Calculated properties

r²SCAN gives FeCoSi (space group F-43m) a density of 6.20 g/cm3, a ΔE vs. competing phases of 249 meV/atom, an energy of cohesion of 4.83 eV per atom and a density of states at the Fermi level of 0.28 per eV per atom.
r2SCAN+rVV10 gives Sr₂P₂O₂S₃ (space group No. 12) a calculated direct gap E_g,dir of 1.393 eV.
r²SCAN gives Ti₂Pd₃ (space group No. 12) a log-log slope of magnetic moment versus volume of 2.15 and an inverse volume compressibility of 166 GPa.
optB88-vdW predicts that Sn substituting for Sb in SbTe5 (space group P2/m) (1 in 4) has a D(E) averaged from about 0.4 eV below to about 0.4 eV above E_F of 0.456 states/eV per atom.